DFT results

Task: estimate the r²SCAN result for SrBiNbO₆ (space group P-31c).
Answer: O 2p orbital occupancy per atom 5.0 and centre of gravity of the occupied O 2p states with respect to the top of the valence band -1.57 eV

Q: What does r²SCAN give for Nb₄InC₂O (space group P-6m2)?
A: The C 2p orbital occupancy per atom is 3.2, the centroid of the occupied C 2p PDOS (E_F = 0) is -5.10 eV, the O 2p orbital occupancy per atom is 4.9 and the centroid of the occupied O 2p PDOS (E_F = 0) is -6.71 eV.

Q: What does r²SCAN+rVV10 give for NH₄TlCl₄ (space group I4₁/a)?
A: The Tl 6s orbital occupancy per atom is 1.0, the centre of gravity of the occupied Tl 6s states with respect to the top of the valence band is -5.67 eV, the Tl 6p orbital occupancy per atom is 0.8, the centre of gravity of the occupied Tl 6p states with respect to the top of the valence band is -1.93 eV, the N 2p orbital occupancy per atom is 4.2 and the centre of gravity of the occupied N 2p states with respect to the top of the valence band is -6.92 eV.

Q: What does r²SCAN+rVV10 give for C₁₄H₂₂CoN₄O₁₂ (space group P-1)?
A: The N 2p orbital occupancy per atom is 3.5, the centre of gravity of the occupied N 2p states with respect to the top of the valence band is -5.99 eV, the H 1s orbital occupancy per atom is 0.5, the centre of gravity of the occupied H 1s states with respect to the top of the valence band is -6.66 eV, the Co 3d orbital occupancy per atom is 7.2 and the centre of gravity of the occupied Co 3d states with respect to the top of the valence band is -1.71 eV.